First-principles data

Al6InN7 in R-3m, No. 166 was studied in PBEsol, where its unit cell volume (hexagonal axes, Z = 3) equals 373.1 Å³ and its volume per atom equals 8.884 Å³. Within MACE-MPA-0 (machine-learned potential), Sr2HfZrO6 in P4/mmm, No. 123 is found to have a cell volume of 144.9 Å³ and a number of atoms in the cell of 10. Within PBEsol, SrCaSnZrO6 in F-43m, No. 216 is found to have a volume of the unit cell of 541.5 Å³, a number of atoms in the cell of 40 and a volume per atom of 13.54 Å³. Within PBE, BaSb2 in Pa-3 is found to have a unit cell volume of 562.5 Å³ and a number of formula units Z of 4.